Computed values

| Crystal | Space group | Theory | Remark | Result |
|---|---|---|---|---|
| rocksalt NaH | - | DFT (PBE) | - | unit cell volume 112.6 Å³; number of formula units Z 4; volume per atom 14.08 Å³ |
| K1 Na2 Sb1 | Fm-3m, cubic | r2SCAN meta-GGA | - | conventional cell volume (Z = 4) 459.4 Å³; volume per atom 28.71 Å³ |
| Al8 Cu4 Y1 | I4/mmm, tetragonal | DFT (PBE) | - | cell volume (Z = 2) 398.5 Å³ |
| Sb4 Se1 Te5 | C2/m, monoclinic | rev-vdW-DF2 | - | conventional cell volume 635.3 Å³; number of formula units Z 2 |
| Al4 In1 Lu3 O12 | R3, rhombohedral | SevenNet-l3i5 (machine-learned potential) | - | conventional cell volume (hexagonal axes) 623.2 Å³; number of atoms in the cell 60; volume per atom 10.39 Å³ |
| H | I4/mmm | HSE06+D3 | doubtful: two programs disagree under rVV10 | volume of the conventional unit cell (4 atoms) 42.20 Å³; volume per atom 10.55 Å³ |
| Au4 In1 Sb1 | F-43m, cubic | SCAN | - | unit cell volume 481.8 Å³; number of atoms in the cell 24 |
| Mo2 O12 Re1 Te1 | I4mm, tetragonal | DFT (PBE) | - | cell volume 447.9 Å³; number of atoms in the cell 32 |